r2SCAN+rVV10 with HSE06 band edges predicts that a silver antisite on the niobium site in NbAgRb2S4 (Fddd) has a transition level above valence band (-1/-2) of 2.66 eV and a transition level below conduction band (-1/-2) of 0.47 eV.
HSE06 hybrid DFT predicts that the phosphorus-hydrogen pair (P_Si–H_i) in 3C-SiC (F-43m) has a transition level above valence band (+2/0) of 1.35 eV and a transition level below conduction band (+2/0) of 0.88 eV.
r2SCAN+rVV10 with HSE06 band edges predicts that interstitial H in CdSiSb2 (I-42d) has a transition level above valence band (+1/-1) of 0.27 eV and a transition level below conduction band (+1/-1) of 0.67 eV.
HSE06 hybrid DFT predicts that a hydrogen interstitial in layered hexagonal MoMgN2 (remark: further charges may be stable) has a transition level above valence band (+1/0) of 0.93 eV and a transition level below conduction band (+1/0) of 0.31 eV.
r2SCAN with HSE06 band edges gives interstitial Zr in ZrSiO4 (I41/amd) a transition level above valence band (+1/0) of 5.20 eV, a transition level below conduction band (+1/0) of 1.25 eV, a transition level above valence band (0/-1) of 5.82 eV, a transition level below conduction band (0/-1) of 0.63 eV, a transition level above valence band (-1/-2) of 6.42 eV and a transition level below conduction band (-1/-2) of 0.02 eV.
HSE06 hybrid DFT gives a missing zinc atom in Be3ZnTe4 (P-43m) a transition level above valence band (-1/-2) of 0.73 eV and a transition level below conduction band (-1/-2) of 1.98 eV.
DD-RSH-CAM predicts that a substitutional indium impurity at the cadmium site in stannite CdCu2SiTe4 (I-42m) has a transition level above valence band (+1/0) of 1.30 eV, a transition level below conduction band (+1/0) of 0.20 eV, a transition level above valence band (0/-1) of 1.33 eV and a transition level below conduction band (0/-1) of 0.18 eV.
DD-RSH-CAM gives a hydrogen interstitial in BeZn3O4 (Pmn21) a transition level above valence band (+1/-1) of 4.54 eV and a transition level below conduction band (+1/-1) of 0.54 eV.
DD-RSH-CAM gives a hydrogen interstitial in SnTiO4 (I41md) (remark: further charges may be stable) a transition level above valence band (+1/0) of 3.54 eV and a transition level below conduction band (+1/0) of 1.01 eV.
HSE06 hybrid DFT predicts that Zr on La's site next to interstitial H in hexagonal La2O3 (P-3m1) has a transition level above valence band (+2/0) of 3.36 eV, a transition level below conduction band (+2/0) of 1.95 eV, a transition level above valence band (0/-2) of 4.88 eV and a transition level below conduction band (0/-2) of 0.43 eV.
HSE06 hybrid DFT predicts that a hydrogen interstitial in Sn2Zr3Se8 (C2/m) has a transition level above valence band (+1/0) of 0.90 eV and a transition level below conduction band (+1/0) of 0.00 eV.
HSE06 hybrid DFT predicts that a substitutional cadmium impurity at the gallium site in GaN has a transition level above valence band (0/-1) of 0.47 eV and a transition level below conduction band (0/-1) of 2.73 eV. In the lab, GaN (P63mc) shows a defect level above the valence band of 550 meV (for Cd, acceptor on Ga site, low concentration). In the lab, GaN (wurtzite, P63mc) shows a defect level above the valence band of 0.55 eV (for Cd, acceptor, Ga site).